Computed values

| Crystal | Space group | Theory | Remark | Largest atomic moment [μB] | Magnetisation [T] | Size of the spin polarisation at Fermi level [%] | Lead of parallel spins over the best other order [meV per magnetic atom] |
|---|---|---|---|---|---|---|---|
| FeCo$_8$ | I4/mmm, tetragonal | DFT-r2SCAN | - | 2.95 | 2.07 | 60 | 175 |
| Mn$_3$RuSb$_4$ | P$\bar{3}$m1, trigonal | r2SCAN+rVV10 | - | 3.89 | 0.00 | 0.00 | -11.1 |
| Ti$_2$VCoZnSi | P4/nmm, tetragonal | DFT-r2SCAN | the magnetic order is undecided | 1.79 | 0.21 | 12 | 1 |